First-principles data

Pd2TiIn in Fm-3m, #225, (110) surface by r²SCAN → surface energy per unit area 1.41 J/m2
Ca2ScSbO6 in P21/c, (111) surface by r²SCAN → surface energy per unit area 1.48 J/m2
Ti6Mo2Ge in R-3, #148, (01-12) surface by r²SCAN → surface energy per unit area 2.00 J/m2
Ba4BiO6 in R-3c, #167, (11-20) surface, top layer Ba2O2, then Ba by r²SCAN → surface energy per unit area 0.63 J/m2
Y2O2(O2) in C2/m, #12, (010) surface, top layer YO2, then YO2 by r²SCAN → surface energy per unit area 1.48 J/m2
Y3Ga3Al2SnO14 in P321, #150, (20-21) surface by r²SCAN → surface energy per unit area 1.36 J/m2
Sr2ZnO3 in C2/c, #15, (010) surface by r²SCAN → surface energy per unit area 0.92 J/m2
Li2Ca2NdYF12 in P1, (001) surface by r²SCAN → surface energy per unit area 0.70 J/m2
Rb2NaMnF6 in I4/mmm, #139, (100) surface, 11.7 Å thick layer by HISS (remark: doubtful: it includes the strain energy of another functional's geometry) → surface energy per unit area 0.39 J/m2
V4SnC2Se in P-6m2, #187, (11-20) surface, 6.2 Å thick layer by HSE (remark: doubtful: it includes the strain energy of another functional's geometry) → surface energy per unit area 1.86 J/m2
P2Se5 in P21/c, (021) surface by r2SCAN+rVV10 → surface energy per unit area 0.17 J/m2
CaPdGe3 in Pm-3n, #223, (110) surface by GGA-PBEsol → surface energy per unit area 0.77 J/m2
Zr2RhCu in P21/m, #11, (10-1) surface by r2SCAN+rVV10 → surface energy per unit area 2.02 J/m2
SrMg2Sb2 in P-3m1, (20-21) surface by r²SCAN → surface energy per unit area 0.59 J/m2
hexagonal close-packed Al, (10-11) surface, 15.3 Å thick layer by rev-vdW-DF2 (remark: doubtful: it includes the strain energy of another functional's geometry) → surface energy per unit area 0.95 J/m2; vs experiment: Al (Fm-3m): mean surface energy 0.98 J/m² (crystal-vapor)
Sc3ZrGaSi2Te in Cmcm, #63, (010) surface by r²SCAN → surface energy per unit area 0.09 J/m2
Gd2RhIr in Fm-3m, #225, (331) surface by r²SCAN → surface energy per unit area 1.42 J/m2
V2Mn5Co2Al3 in Immm, #71, (312) surface by r²SCAN → surface energy per unit area 2.10 J/m2
CsTbP4O12 in P21, (100) surface, ending in O over O and P by r²SCAN → surface energy per unit area 0.50 J/m2
Li2Sc2Zr5N8 in P3m1, #156, (0001) surface by GGA-PBEsol → surface energy per unit area 0.52 J/m2
MgAl2SiN4 in Pmn21, #31, (010) surface by r2SCAN+rVV10 → surface energy per unit area 2.33 J/m2
LaFeTeO6 in P-31c, #163, (10-11) surface by r2SCAN+U (remark: may be polar) → surface energy per unit area 1.22 J/m2
KBaCuTeO6 in Imm2, #44, (011) surface by r2SCAN+rVV10 (remark: may be polar) → surface energy per unit area 0.43 J/m2
InTeI in P21/c, (100) surface, ending in I over Te by r2SCAN+rVV10 → surface energy per unit area 0.11 J/m2